Computed values

## Li2CaTeI2 in I4/mmm
r2SCAN+rVV10 with independent particles and HSE06's gap, at 589 nm results
Δn at 589 nm (for hν < direct E<sub>g</sub>): 0.075
refractive index n at 589 nm (below the direct band gap): 2.23

## K2Cd(SeO3)2 in R-3m
r2SCAN with independent particles and HSE06's gap, at 589 nm results
Δn at 589 nm (for hν < direct E<sub>g</sub>): 0.155
refractive index n at 589 nm (below the direct band gap): 1.80

## rhombohedral mercury titanate (HgTiO<sub>3</sub>) in R3c, no. 161
r2SCAN with independent particles and HSE06's gap, at 589 nm results
Δn at 589 nm (for hν < direct E<sub>g</sub>): 0.189
refractive index n at 589 nm (below the direct band gap): 2.64

## tetragonal SrAl<sub>2</sub>Te<sub>4</sub> in I422, no. 97
r2SCAN with independent particles and HSE06's gap, at 589 nm results
Δn at 589 nm (for hν < direct E<sub>g</sub>): 0.248
refractive index n at 589 nm (below the direct band gap): 2.77

## Rb2Ni3S4 in Fmmm
r2SCAN+rVV10 with independent particles and HSE06's gap, at 589 nm results
Δn at 589 nm (for hν < direct E<sub>g</sub>): 0.134
refractive index n at 589 nm (below the direct band gap): 2.64

## orthorhombic Na<sub>4</sub>TiSe<sub>4</sub> in Pnma, no. 62
r2SCAN+rVV10 with independent particles and HSE06's gap, at 589 nm results
Δn at 589 nm (for hν < direct E<sub>g</sub>): 0.054
refractive index n at 589 nm (below the direct band gap): 2.36

## monoclinic InSn<sub>2</sub>Cl<sub>5</sub> in P2<sub>1</sub>/c, no. 14
r2SCAN+rVV10 with independent particles and HSE06's gap, at 589 nm results
Δn at 589 nm (for hν < direct E<sub>g</sub>): 0.073
refractive index n at 589 nm (below the direct band gap): 2.36

## hexagonal carbon nitride (C<sub>3</sub>N<sub>4</sub>) in P-6m2, no. 187
r2SCAN+rVV10 with independent particles and HSE06's gap, at 589 nm results
Δn at 589 nm (for hν < direct E<sub>g</sub>): 0.749
refractive index n at 589 nm (below the direct band gap): 2.09

## orthorhombic Li<sub>2</sub>GeSeS<sub>2</sub> in Cmc2<sub>1</sub>, no. 36
r2SCAN+rVV10 with independent particles and HSE06's gap, at 589 nm results
Δn at 589 nm (for hν < direct E<sub>g</sub>): 0.106
refractive index n at 589 nm (below the direct band gap): 2.31

## monoclinic Hg<sub>3</sub>Ta<sub>2</sub>O<sub>2</sub>F<sub>8</sub> in C2/m, no. 12
r2SCAN+rVV10 with independent particles and HSE06's gap, at 589 nm results
Δn at 589 nm (for hν < direct E<sub>g</sub>): 0.714
refractive index n at 589 nm (below the direct band gap): 2.04

## orthorhombic AgMoO<sub>2</sub>(AsO<sub>4</sub>) in Pnma, no. 62
r2SCAN with independent particles and HSE06's gap, at 589 nm results
Δn at 589 nm (for hν < direct E<sub>g</sub>): 0.210
refractive index n at 589 nm (below the direct band gap): 2.12

## monoclinic CuMgBO<sub>3</sub> in P2<sub>1</sub>/m, no. 11
r2SCAN+rVV10 with independent particles and HSE06's gap, at 589 nm results
Δn at 589 nm (for hν < direct E<sub>g</sub>): 0.380
refractive index n at 589 nm (below the direct band gap): 2.10

## defect chalcopyrite HgAl2Se4 in I-4
r2SCAN+rVV10 with independent particles and HSE06's gap, at 589 nm results
Δn at 589 nm (for hν < direct E<sub>g</sub>): 0.085
refractive index n at 589 nm (below the direct band gap): 2.74

## rhombohedral calcium nitride bromide (Ca<sub>2</sub>NBr) in R-3m, no. 166
r2SCAN with independent particles and HSE06's gap, at 589 nm results
Δn at 589 nm (for hν < direct E<sub>g</sub>): 0.030
refractive index n at 589 nm (below the direct band gap): 2.18

## tetragonal sodium carbide (Na<sub>2</sub>C<sub>2</sub>) in I4<sub>1</sub>/acd, no. 142
r2SCAN with independent particles and HSE06's gap, at 589 nm results
Δn at 589 nm (for hν < direct E<sub>g</sub>): 0.116
refractive index n at 589 nm (below the direct band gap): 1.66

## orthorhombic technetium(VII) oxide (Tc<sub>2</sub>O<sub>7</sub>) in Pbca, no. 61
r2SCAN+rVV10 with independent particles and HSE06's gap, at 589 nm results
Δn at 589 nm (for hν < direct E<sub>g</sub>): 0.120
refractive index n at 589 nm (below the direct band gap): 2.31